When monoclinic AlBr2 in C2/m is calculated with HSE06+D3, the ρ is 2.968 g/cm3, the nearest-neighbor distance averaged over all atoms is 2.332 Å, the unit-cell edge length a is 10.02 Å, the b lattice parameter is 8.142 Å, the c is 5.244 Å and the β (conventional cell) is 102.3 deg.
We ran r²SCAN on orthorhombic AcZr5Ga3 in Pbcm and found that its ρ is 7.31 g/cm3, its energy above the convex hull of competing phases is 59 meV atom⁻¹, its cohesive energy of the solid is 4.96 eV/atom and its DOS at the Fermi level is 0.86 per eV per atom.
When a-InSbSe (atomic ratio In:Sb:Se = 13:55:32) is calculated with r2SCAN+rVV10 (remark: a learned potential made the glass), the mass density is 5.875 g/cm3, the Young's modulus is 32.711 GPa, the mean coordination is 3.160, the average distance between bonded atoms is 2.807 Å and the formation energy per atom is -0.123 eV/atom.
We ran r2SCAN+U on cubic Sr2FeNbO6 in Fm-3m and found that its ρ is 5.53 g/cm3.
We ran r2SCAN+rVV10 on monoclinic Hg3TeSe2 in Cc and found that its ρ is 7.97 g/cm3, its energy above the convex hull of competing phases is 21 meV atom⁻¹, its cohesive energy of the solid is 1.89 eV/atom and its DOS at the Fermi level is 0.01 per eV per atom.
When tetragonal Pa2HfSiN2 in I-4m2 (spin polarization neglected) is calculated with r²SCAN, the ρ is 12.29 g/cm3, the cohesive energy of the solid is 6.99 eV/atom and the DOS at the Fermi level is 0.551 per eV per atom.
We ran r²SCAN on hexagonal Hf5Sb4 in P63/mcm and found that its ρ is 11.78 g/cm3, its energy above the convex hull of competing phases is 92 meV atom⁻¹, its cohesive energy of the solid is 5.17 eV/atom and its DOS at the Fermi level is 0.68 per eV per atom.
When a-Si20.8Y10.8B4.3O64.2 is calculated with r2SCAN+rVV10 (remark: a learned potential made the glass), the mass density is 3.210 g/cm3, the Young's modulus is 74.607 GPa, the mean cation coordination number is 4.633, the average distance between bonded atoms is 1.898 Å and the formation energy per atom is -3.185 eV/atom.
We ran r²SCAN on orthorhombic Ba2In2Bi3 in Cmcm and found that its ρ is 7.29 g/cm3, its energy above the convex hull of competing phases is 77 meV atom⁻¹, its cohesive energy of the solid is 2.89 eV/atom and its DOS at the Fermi level is 0.41 per eV per atom.
When triclinic Mg5Ta4O15 in P1 is calculated with r²SCAN, the ρ is 6.76 g/cm3 and the cohesive energy of the solid is 6.52 eV/atom.
When tetragonal MgCd5As4 in I41/a is calculated with r2SCAN+rVV10, the ρ is 5.87 g/cm3, the energy above the convex hull of competing phases is 1 meV atom⁻¹ and the cohesive energy of the solid is 2.33 eV/atom.
When tetragonal UCuAs2 in P4/nmm is calculated with r²SCAN, the ρ is 9.87 g/cm3 and the cohesive energy of the solid is 4.45 eV/atom. When UCuAs2 (P4/nmm) is measured, the density is 10.04 g/cm³ (tetragonal).
We ran r²SCAN on hexagonal YPd3Au2 in P6/mmm and found that its ρ is 11.88 g/cm3, its energy above the convex hull of competing phases is 101 meV atom⁻¹, its cohesive energy of the solid is 4.42 eV/atom and its DOS at the Fermi level is 0.47 per eV per atom.
We ran r2SCAN+rVV10 on orthorhombic Cs2CoBr4 in Pnma and found that its ρ is 4.19 g/cm3, its energy above the convex hull of competing phases is -11 meV atom⁻¹ and its cohesive energy of the solid is 3.28 eV/atom.
We ran r2SCAN+rVV10 on orthorhombic YAgCd2 in Cmcm and found that its ρ is 7.94 g/cm3, its energy above the convex hull of competing phases is 20 meV atom⁻¹, its cohesive energy of the solid is 2.84 eV/atom and its DOS at the Fermi level is 0.46 per eV per atom.
We ran r²SCAN on cubic ScMgIr2 in Fm-3m and found that its ρ is 12.03 g/cm3, its energy above the convex hull of competing phases is 10 meV atom⁻¹, its cohesive energy of the solid is 5.76 eV/atom and its DOS at the Fermi level is 0.40 per eV per atom.
When rhombohedral Zr4AsN4Br2 in R-3m is calculated with r2SCAN+rVV10, the ρ is 5.75 g/cm3, the energy above the convex hull of competing phases is 39 meV atom⁻¹, the cohesive energy of the solid is 6.23 eV/atom and the DOS at the Fermi level is 0.13 per eV per atom.
We ran r²SCAN on rhombohedral Cd5Se4S in R3m and found that its ρ is 5.37 g/cm3, its energy above the convex hull of competing phases is 6 meV atom⁻¹ and its cohesive energy of the solid is 2.61 eV/atom.
When monoclinic BaSr2MoSe6 in P2 is calculated with r²SCAN, the ρ is 4.92 g/cm3, the energy above the convex hull of competing phases is 100 meV atom⁻¹ and the cohesive energy of the solid is 4.20 eV/atom.
When rhombohedral Gd6WO12 in R-3 is calculated with r²SCAN, the ρ is 8.18 g/cm3, the energy above the convex hull of competing phases is -19 meV atom⁻¹ and the cohesive energy of the solid is 7.00 eV/atom.
When HfLi2 in P6/mmm is calculated with r²SCAN, the ρ is 5.650 g/cm3, the nearest-neighbor distance averaged over all atoms is 2.791 Å, the unit-cell edge length a is 4.836 Å, the c is 2.791 Å and the ⟨d⟩ from the Li site to its 3 NNs is 2.791 Å.
We ran r2SCAN+rVV10 on monoclinic La2VTe5 in P21/m and found that its ρ is 6.50 g/cm3, its energy above the convex hull of competing phases is 62 meV atom⁻¹ and its cohesive energy of the solid is 4.57 eV/atom.
When monoclinic RhAs in P21/c (spin polarization neglected) is calculated with r2SCAN+rVV10, the ρ is 9.22 g/cm3, the cohesive energy of the solid is 4.95 eV/atom and the DOS at the Fermi level is 0.254 per eV per atom. When RhAs (cherepanovite, Pnma) is measured, the density is 9.72 g/cm³.
We ran r²SCAN on amorphous CoFeHf alloy (atomic ratio Co:Fe:Hf = 49:40:11) (remark: a learned potential made the glass) and found that its mass density is 9.45 g/cm3.